When Hf2O(AsO4)2 (C2/m) is calculated with DFT (r2SCAN) (remark: without LO-TO splitting), the highest zone-center phonon is 988 cm-1. When Sr2Bi2S5 (P-3m1) is calculated with r2SCAN+rVV10, the nearest neighbours (Bi–S) is 2.74 Å and the nearest neighbours (Sr–S) is 2.96 Å. When NiInGaO4 (Imma) is calculated with r2SCAN+U, the distance to the next valence band of its spin is 0.20 eV. We ran r2SCAN+rVV10 on Sr as a dilute alloying solute in Y5In2Bi2 (Cmce) (remark: it replaces Y) and found that its heat of solution at saturation is 0.28 eV and its change of volume is 10.4 Å³ per solute atom. When LaTiAlGe2 (I-4m2) is calculated with DFT (r2SCAN), the field gradient Vzz (Ge) is -12.5 ×10²¹ V/m², the field gradient's asymmetry (Ge) is 0.31, the quadrupole coupling size (Ge) is 59.4 MHz and the highest NQR line (Ge) is 9.82 MHz. When RbPuSnI6 (P312) is calculated with r2SCAN+U, the nearest neighbours (Pu–I) is 3.12 Å, the nearest neighbours (Sn–I) is 3.18 Å and the nearest neighbours (Rb–I) is 3.68 Å. When a (110) slab of MoMnAs (F-43m) (11.9-Å-thick slab) is calculated with DFT (LDA), the largest spin moment on one atom is 2.731 μB. When AgSbS3 (R-3) is calculated with r2SCAN+rVV10, the bulk over shear modulus is 2.49, the longitudinal sound speed is 3.78 km/s, the transverse sound speed is 1.94 km/s, the mean sound speed is 2.17 km/s, the Debye temperature is 231 K and the minimum lattice thermal conductivity is 0.54 W/(m K).